DFT results

crystal  symmetry  method  result
TlSe-type thallium indium disulfide  -  the study of doping limits (r2SCAN, against HSE06's band edges)  n-type doping limit below the conduction-band bottom 0.20 eV
LuTa3O9  P21/m, no. 11  the study of doping limits (r2SCAN, against HSE06's band edges)  n-type doping limit below the conduction-band bottom 0.45 eV; p-type doping limit above the valence-band top 2.21 eV
Ag2InBS4  I-4, no. 82  the study of doping limits (r2SCAN, against HSE06's band edges)  n-type doping limit below the conduction-band bottom 0.845 eV; p-type doping limit above the valence-band top 0.08 eV
ZrTe4  I41/a, no. 88  the study of doping limits (r2SCAN, against HSE06's band edges)  n-type doping limit below the conduction-band bottom 0.05 eV
pyrostilpnite silver thioantimonite  -  the study of doping limits (r2SCAN+rVV10, against HSE06's band edges)  n-type doping limit below the conduction-band bottom 0.81 eV; p-type doping limit above the valence-band top 0.17 eV; lower doping limit 0.17 eV
BeSnP2  I-42d  the study of doping limits (r2SCAN, against HSE06's band edges)  n-type doping limit below the conduction-band bottom -0.02 eV; p-type doping limit above the valence-band top -0.08 eV
scheelite-type strontium molybdate  I41/a, no. 88  the study of doping limits (r2SCAN+rVV10, against HSE06's band edges)  n-type doping limit below the conduction-band bottom -0.29 eV; p-type doping limit above the valence-band top 0.93 eV; lower doping limit -0.29 eV
NaNdTi2O6  Pmc21  the study of doping limits (r2SCAN, against HSE06's band edges)  n-type doping limit below the conduction-band bottom -0.30 eV; p-type doping limit above the valence-band top 2.00 eV
Ag2CdSiTeSe3  Cm, no. 8  the study of doping limits (r2SCAN+rVV10, against HSE06's band edges)  n-type doping limit below the conduction-band bottom 0.56 eV; p-type doping limit above the valence-band top 0.06 eV; lower doping limit 0.06 eV
Cu2HgGeTeS3  Cm, no. 8  the study of doping limits (r2SCAN, against HSE06's band edges)  n-type doping limit below the conduction-band bottom 0.20 eV; p-type doping limit above the valence-band top -0.02 eV